crystal, symmetry, method, result
Hg4SeS3, P-43m, PBEsol+D3(BJ), cell volume V 205.4 Å³; number of formula units Z 1
SnInNi2, P-6m2, MACE-MPA-0 (machine-learned potential), cell volume V 71.32 Å³; number of formula units Z 1
Na3TaSe4, I-42m, vdW-DF-cx, cell volume V 513.3 Å³; number of formula units Z 2; volume per atom 32.08 Å³
Bi2MgBa, P4/nmm, MACE-MPA-0 (machine-learned potential), cell volume V 282.9 Å³; number of formula units Z 2
InAg2Pt, I-4m2, DFT (r2SCAN), cell volume V 139.4 Å³; number of formula units Z 2; volume per atom 17.43 Å³
InBi2S4I, C2/m, DFT (r2SCAN), cell volume V 443.6 Å³; number of formula units Z 2
ScCaSrN2, P3m1, DFT (r2SCAN), cell volume V 95.25 Å³; number of formula units Z 1
TiNaS4, P21/c, r²SCAN+rVV10, cell volume V (Z = 8) 994.6 Å³